According to r²SCAN, the 121Sb Mössbauer spectrum of Ti3VSb2(PO4)6 in R3 has an average Mössbauer isomer shift (IS) referenced to InSb of -8.70 mm/s.

According to r²SCAN, Sb-121 Moessbauer spectrometry of Ni$_{4}$Ti$_{2}$HfSb$_{4}$ in #121 has an average Mössbauer isomer shift (IS) referenced to InSb of 2.29 mm/s.